{"compound": "SrAlGaS4", "space_group": "I222", "method": "LDA", "maximum phonon frequency at Γ (simulation cell) [1/cm]": 475.4, "formation energy referenced to the I422 phases of SrAl2S4 and SrGa2S4 [meV per atom]": 1.142}
{"compound": "InRu2Y3", "space_group": "P4/mmm, tetragonal", "method": "PET-OMat-S (machine-learned potential)", "frequency of the lowest Γ-point optical mode (negative values denote imaginary frequencies) [1/cm]": 61.63}
{"compound": "Bi2SSe2", "space_group": "R3m, rhombohedral", "method": "HSE06 + SOC", "S_undoped(300 K) with DOS scattering [uV/K]": -540, "S_undoped(600 K) with DOS scattering [uV/K]": -331, "S_undoped(900 K) with DOS scattering [uV/K]": -229}
{"compound": "Al5PdY3", "space_group": "P-62m, hexagonal", "method": "GGA-PBEsol", "frequency of the lowest Γ-point optical mode (negative values denote imaginary frequencies) [1/cm]": 119.0, "basal-plane resistivity due to electron-phonon scattering at 300 K [μΩ cm]": 24.20, "phonon-limited electrical resistivity ρ_c at 300 K [μΩ cm]": 25.15, "total EPC strength λ": 0.194, "electronic mean free path at T = 300 K [nm]": 10.98}
{"compound": "O2Rb2Sn", "space_group": "P212121, orthorhombic", "method": "HSEsol", "calculated E_gap [eV]": 2.97}
{"compound": "CoCu3F8", "space_group": "P1, triclinic", "method": "r2SCAN+U", "net magnetic moment μ [Bohr magnetons per atom]": 0.00}
{"compound": "Cr2NiV3", "space_group": "P4/mmm, tetragonal", "method": "r²SCAN", "C_abs/V of a small sphere in water (400–700 nm) [μm²/μm³]": 7.9, "C_abs/V of a small sphere in water (700–1350 nm) [μm²/μm³]": 4.6}
{"compound": "O6Tm3Y", "space_group": "Ibca, orthorhombic", "method": "HSE", "crystal density [g/cm3]": 8.08, "energy above the lowest-energy combination of other phases [meV per atom]": 2}
{"compound": "Cs2MgTe4Ti", "space_group": "Fddd, orthorhombic", "method": "r2SCAN+rVV10", "number of 5p electrons per cesium atom in filled states": 6.0, "cesium 5p band centre (filled states only, valence band top at zero) [eV]": -8.48, "number of 3d electrons per titanium atom in filled states": 2.8, "titanium 3d band centre (filled states only, valence band top at zero) [eV]": -1.64, "number of 5s electrons per tellurium atom in filled states": 1.8, "tellurium 5s band centre (filled states only, valence band top at zero) [eV]": -10.22}
{"compound": "amorphous Ta87La7Hf6 oxide", "method": "r²SCAN", "remark": "a learned potential made the glass", "static dielectric constant": 19.697}
{"compound": "O3PtSr", "space_group": "P6322, hexagonal", "method": "rMS-RPBEl", "calculated E_gap [eV]": 2.27}
{"compound": "Ti3Ag2In3", "space_group": "Immm", "method": "r²SCAN", "Drude plasma energy ħΩ_p [eV]": 2.19, "rms electron group velocity at E_F [×10⁵ m/s]": 2.76, "electrical resistivity times electron MFP [×10⁻¹⁶ Ω m²]": 30.5, "min. plasma freq. [eV]": 1.57, "Drude plasma energy (maximum over directions) [eV]": 2.56, "resistivity scaling figure of merit ρλ for the best axis [×10⁻¹⁶ Ω m²]": 24.3}